Calculated properties

[r2SCAN meta-GGA] Tb2Au2In in P4/mbm: unit cell volume (10 atoms) = 234.3 Å³, volume per atom = 23.43 Å³
[DFT (PBEsol)] HfZrTi2O8 in Pm: unit cell volume = 224.1 Å³, number of atoms in the cell = 12
[r2SCAN meta-GGA] Mn₄AuAlC₂ in P6̄m2, hexagonal: unit cell volume = 94.40 Å³, number of atoms in the cell = 8, volume per atom = 11.80 Å³
[RPBE] ordered ScTa₀.₅Nb₀.₅O₄ in P2, monoclinic: unit cell volume (12 atoms) = 146.1 Å³, volume per atom = 12.17 Å³
[r2SCAN meta-GGA] Re₁₇Fe₁₂ in I4̄3m, cubic: unit cell volume (Z = 2) = 776.0 Å³
[PET-MAD-S 1.6 (machine-learned potential)] Cu₃Mo₁₃ in Amm2, orthorhombic: unit cell volume = 481.3 Å³, number of formula units Z = 2
[DFT (PBEsol)] In₃GaN₄ in P3m1, trigonal: unit cell volume = 115.6 Å³, number of formula units Z = 1, volume per atom = 14.45 Å³
[r2SCAN meta-GGA] K₃RhGe in P2₁/m, monoclinic: unit cell volume = 919.4 Å³, number of atoms in the cell = 20, volume per atom = 45.97 Å³
[r2SCAN+rVV10] NaUCl6 in P-31c: unit cell volume (Z = 2) = 462.9 Å³, volume per atom = 28.93 Å³
[PET-OMat-S (machine-learned potential)] B2 MnRh: unit cell volume = 27.80 Å³, number of formula units Z = 1
[SevenNet-0 (machine-learned potential)] NaTi4BiO8 in R3m: unit cell volume (hexagonal axes) = 518.9 Å³, number of formula units Z = 3, volume per atom = 12.35 Å³
[r2SCAN meta-GGA] Y₃Zr₂N₄ in P3̄m1, trigonal: unit cell volume (9 atoms) = 136.9 Å³
[DFT (PBE)] Sc2LuAlO6 in R3: unit cell volume (hexagonal axes, Z = 3) = 345.1 Å³
[r2SCAN meta-GGA] LaAuZnAl₂ in I4̄m2, tetragonal: unit cell volume = 205.7 Å³, number of atoms in the cell = 10
[PET-OMat-S (machine-learned potential)] TiAgZnAl in Pmmm, orthorhombic: unit cell volume = 64.64 Å³, number of formula units Z = 1
[DFT-LDA] CsNaMg₂As₂ in P4mm, tetragonal: unit cell volume = 163.4 Å³, number of formula units Z = 1
[r2SCAN+U] Cs2Co2O5 in R3m: unit cell volume (hexagonal axes) = 575.9 Å³, number of formula units Z = 3, volume per atom = 21.33 Å³
[HSE06 hybrid DFT] Li2GeO3 in C2/c: unit cell volume = 401.3 Å³, number of atoms in the cell = 48
[DFT (PBEsol)] LiCaSb in P4/nmm, tetragonal: unit cell volume (6 atoms) = 145.5 Å³
[MS0] Zn3Al in Pm-3m: unit cell volume (4 atoms) = 58.22 Å³
[PBE+U] EuCuZn4 in Cmmm: unit cell volume (48 atoms) = 900.5 Å³
[MACE-MPA-0 (machine-learned potential)] GdNiGa₄Ge₂ in R3̄m, rhombohedral: unit cell volume (hexagonal axes, Z = 3) = 460.4 Å³
[r2SCAN+rVV10] ordered Hg₀.₂₅Zn₀.₇₅Se in Pmn2₁, orthorhombic: unit cell volume (16 atoms) = 382.2 Å³
[r2SCAN meta-GGA] ordered Sn₀.₂₅Si₀.₇₅O₂ in C2/m, monoclinic: unit cell volume (24 atoms) = 210.7 Å³
[r2SCAN meta-GGA] ZnAlAsTe in Pmn2₁, orthorhombic: unit cell volume (8 atoms) = 204.2 Å³, volume per atom = 25.52 Å³
[DFT-LDA] TaPbS2 in P63/mmc: unit cell volume = 166.1 Å³, number of atoms in the cell = 8
[r2SCAN meta-GGA] Ba3NiO5 in I4/mcm: unit cell volume = 612.7 Å³, number of atoms in the cell = 36
[PBE0] In₂SiF₆ in Fm3̄m, cubic: unit cell volume (Z = 4) = 639.7 Å³
[BLYP] Ti₂Zn₃Ga in Pmm2, orthorhombic: unit cell volume (Z = 1) = 94.73 Å³
[r2SCAN meta-GGA] YMg2Pd4Zn in R-3m: unit cell volume (hexagonal axes) = 405.1 Å³, number of atoms in the cell = 24, volume per atom = 16.88 Å³
[r2SCAN+rVV10] In3AsTe3 in Cm: unit cell volume = 469.3 Å³, number of atoms in the cell = 14
[DFT (PBE)] NaNiFeAs2 in I-4m2: unit cell volume (Z = 2) = 175.7 Å³